rhombohedral LaLuMn2O6 (No. 146) was studied in DFT-r2SCAN, where its magnetic moment equals 8.0 μB per formula unit. orthorhombic CoNiSi2 (No. 25) was studied in DFT-PBEsol, where its magnetic moment equals 0.30 μB per formula unit. Within DFT-HSE06, tetragonal KNaMnH6 (No. 131) (remark: another spin order may be lower) is found to have a magnetic moment of 3.00 μB per formula unit. Within DFT-r2SCAN, tetragonal ScNb2Ga2 (No. 127) is found to have a magnetic moment of 0.79 μB per formula unit. rhombohedral K2Mn3HfF12 (No. 166) was studied in PBE+U (remark: another spin order may be lower), where its magnetic moment equals 5.00 μB per formula unit. Heusler Ru2TiSn (No. 225) was studied in DFT-PBE, where its magnetic moment equals 0.00 μB per formula unit. tetragonal K4Ti2ZnAs4 (No. 111) was studied in DFT-r2SCAN (remark: the magnetic order is undecided), where its magnetic moment equals 2.00 μB per formula unit. orthorhombic Sr2La2O5 (No. 64) was studied in DFT-r2SCAN, where its magnetic moment equals 0.00 μB per formula unit. monoclinic LiLaO(O2) (No. 14) was studied in DFT-r2SCAN, where its magnetic moment equals 0.00 μB per formula unit. Within DFT-r2SCAN, tetragonal Sc2ZrCo5B2 (No. 127) is found to have a magnetic moment of 0.29 μB per formula unit. Within DFT-r2SCAN, Ni6AlSi (P4/mmm) is found to have a magnetic moment of 1.22 μB per formula unit. orthorhombic YMgFe2 (No. 51) was studied in DFT-r2SCAN (remark: the magnetic order is undecided), where its magnetic moment equals 4.94 μB per formula unit. Bi2O3 (P31c) was studied in HSE06+D3, where its magnetic moment equals 0.00 μB per formula unit. triclinic V2Pt2S6TeSe (No. 1) was studied in rVV10 (remark: another spin order may be lower), where its magnetic moment equals 1.89 μB per formula unit. Within DFT-r2SCAN, tetragonal gadolinium(III) oxide (Gd2O3) (No. 115) (remark: another spin order may be lower) is found to have a magnetic moment of 14.0 μB per formula unit. tetragonal CuNi3O4 (No. 129) was studied in PBE+U, where its magnetic moment equals 0.00 μB per formula unit.